* Ga2Rh3Mn (P-3m1, trigonal), (11-20) surface plane, 6.3 Å film: r²SCAN (remark: doubtful: it includes the strain energy of another functional's geometry) specific surface energy 1.8 J m⁻²
* CoTe2 (P-3m1), (01-13) surface, ending in Te over Co: r²SCAN+rVV10 specific surface energy 0.6 J m⁻²
* C5H5N3S3 (C2/c, monoclinic), (100) surface plane: r²SCAN+rVV10 specific surface energy 0.2 J m⁻²
* Pt5Si3 (Amm2, orthorhombic), (102) surface plane: GGA-PBEsol specific surface energy 1.5 J m⁻²
* VTiC2 (R-3m, rhombohedral), (10-14) surface plane: GGA-PBEsol specific surface energy 1.6 J m⁻²
* BaSr7Zn8O16 (Pm), (10-1) surface: r²SCAN specific surface energy 0.9 J m⁻²
* Bi4Au3Nd3 (I-43d, cubic), (310) surface plane: r²SCAN+rVV10 (remark: may be polar) specific surface energy 1.1 J m⁻²
* SrPd2Zn3 (P6/mmm), (21-31) surface: r²SCAN specific surface energy 1.0 J m⁻²
* VSe2I2 (C2/m, monoclinic), (11-2) surface plane: r²SCAN+rVV10 specific surface energy 0.2 J m⁻²
* CaLa2Te3 (P-3m1), (10-10) surface, 11.7 Å film: HSE (remark: doubtful: it includes the strain energy of another functional's geometry) specific surface energy 0.9 J m⁻²
* CdNa (Fd-3m, cubic), (331) surface plane: r²SCAN specific surface energy 0.4 J m⁻²
* Zn5Cu4La2 (Fmmm, orthorhombic), (131) surface plane: r²SCAN specific surface energy 1.2 J m⁻²
* Ba2YAg5S6 (C2/m), (010) surface, ending in Ba2YAg5S6 over Ba2YAg5S6: r²SCAN specific surface energy 0.7 J m⁻²
* NpSi (Cmcm, orthorhombic), (001) surface plane, 17.0 Å film: HISS (remark: doubtful: it includes the strain energy of another functional's geometry) specific surface energy 1.1 J m⁻²
* Pt3Yb (Pm-3m, cubic), (111) surface plane, 4.7 Å film: PET-OMat-S (machine-learned potential) specific surface energy 1.4 J m⁻²
* VO2 (P21/c, monoclinic), (22-1) surface plane: r²SCAN+rVV10 specific surface energy 0.9 J m⁻²
* NH4HCO2 (Pc, monoclinic), (10-2) surface plane: r²SCAN+rVV10 (remark: may be polar) specific surface energy 0.4 J m⁻²
* PtThSi3 (I4mm, tetragonal), (110) surface plane: r²SCAN specific surface energy 1.2 J m⁻²
* BeAg2SiS4 (I-4, tetragonal), (100) surface plane: r²SCAN specific surface energy 0.6 J m⁻²
* Ba7Sr4Ca (P-3m1), (10-10) surface, 17.5 Å film: PET-MAD-S 1.6 (machine-learned potential) specific surface energy 0.4 J m⁻²
* Al2NiHf6 (P-62m, hexagonal), (11-21) surface plane, no spin: r²SCAN specific surface energy 2.0 J m⁻²
* CuLu2LiSe4 (P2/m, monoclinic), (001) surface plane: r²SCAN+rVV10 specific surface energy 0.4 J m⁻²
* scheelite-type ScLiF4, (112) surface plane, terminated by F over F and F: r²SCAN specific surface energy 0.5 J m⁻²
* Cd2KSb2 (P4/nmm, tetragonal), (101) surface plane: r²SCAN+rVV10 specific surface energy 0.4 J m⁻²
* Fe3VSi2 (C2/m, monoclinic), (11-2) surface plane: r²SCAN specific surface energy 2.2 J m⁻²
* BaNa5I7 (Cmcm, orthorhombic), (130) surface plane: r²SCAN+rVV10 specific surface energy 0.2 J m⁻²
* Ag3SbTe3 (R3c, rhombohedral), (01-12) surface plane: r²SCAN+rVV10 specific surface energy 0.3 J m⁻²
* Re5W3Zr4 (R-3m, rhombohedral), (01-12) surface plane: r²SCAN specific surface energy 3.0 J m⁻²
* AuTc5Zr6 (P-3m1, trigonal), (11-20) surface plane: r²SCAN specific surface energy 2.2 J m⁻²
* MnWTa4 (P4/mmm, tetragonal), (001) surface plane, terminated by a half-occupied layer of Mn over Ta: r²SCAN specific surface energy 3.3 J m⁻²
* Cs2LiCoC6N6 (Fm-3m, cubic), (110) surface plane, terminated by 2 N over 2 C: r²SCAN specific surface energy 0.2 J m⁻²
* Ag4ZnIn2 (C2/m), (100) surface, 11.9 Å film: SG4 specific surface energy 0.8 J m⁻²